Computed values

| Crystal | Symmetry | Functional | Remark | Result |
|---|---|---|---|---|
| YCu2Al | P63/mmc | r2SCAN meta-GGA | - | minimum copper–aluminum bond distance d<sub>min</sub> 2.54 Å; minimum yttrium–copper bond distance d<sub>min</sub> 2.82 Å |
| Ta<sub>3</sub>MoCo<sub>2</sub> | Fmm2 | r2SCAN meta-GGA | - | softest optical mode frequency at q = 0 (negative if unstable) 97.34 cm-1 |
| a-Zr<sub>0.4</sub>La<sub>0.38</sub>Ba<sub>0.15</sub>Ge<sub>0.07</sub>O<sub>x</sub> | - | r2SCAN+rVV10 | a learned potential made the glass | material density 5.63 g/cc |
| AcScNpO<sub>6</sub> | P-31c | r2SCAN+U | - | fully spin-polarised energy range at the top of the valence band 0.19 eV; conduction band edge splitting ΔE<sub>c</sub> between spin channels 0.13 eV |
| Tb<sub>3</sub>Ir<sub>4</sub>Ge<sub>13</sub> | Pm-3n | r2SCAN meta-GGA | - | germanium 4p occupation number per atom 2.6; Ge 4p-band center vs. E<sub>F</sub> (occupied states) -3.75 eV |
| Sc2Ta4Zn3C3 | C2/c | r2SCAN meta-GGA | - | V<sub>zz</sub>(Sc) 3.85 ×10²¹ V/m²; Sc quadrupolar asymmetry parameter η<sub>Q</sub> 0.22; abs(C<sub>Q</sub>) for Sc 20.5 MHz; position of the highest-frequency peak in the scandium NQR spectrum 4.37 MHz |
| Rb<sub>3</sub>NbSe<sub>3</sub>Te | R3m | r2SCAN+D3(BJ) | - | direction-averaged hole mass m<sub>h</sub> (harmonic mean) 1.533 m_0 |
| Pd<sub>5</sub>Pb<sub>7</sub> | I4mm | SG4 | - | formation energy per atom -0.20 eV/atom |
| TaOI2Cl | C2/m | r2SCAN+rVV10 shifted to the HSE06 gap | - | n(589 nm) for E ⊥ bc 2.55; n<sub>b</sub>(589 nm) 2.59; index of refraction for c-polarized light (589 nm) 3.13 |
| CaYCuTe<sub>2</sub>Se | Cmcm | r2SCAN+rVV10 and r2SCAN | - | Fröhlich α (electrons) 1.14; electron polaron stabilization energy 28 meV; polaron effective mass m*<sub>p</sub> (electron) 0.75 m_0; hole Fröhlich parameter α<sub>h</sub> 0.969; hole-polaron binding energy E<sub>b</sub> 24 meV; m* (hole polaron) 0.56 m_0 |
| RbLi₂InBr₆ | R-3 | r2SCAN+rVV10 shifted to the HSE06 gap | - | zero-frequency electronic refractive index 1.76; high-frequency dielectric constant ε<sub>∞</sub> 3.10; 589 nm refractive index 1.80; birefringence in the long-wavelength limit 0.021; birefringence at a wavelength of 589 nm 0.027; Abbe number V<sub>d</sub> 26 |
| Fm-3m YH2(110) on F-43m ZnS(110) | - | r2SCAN+rVV10 | this method failed a lab check: work of separation | work of separation (WoS) 1.47 J/m^2 |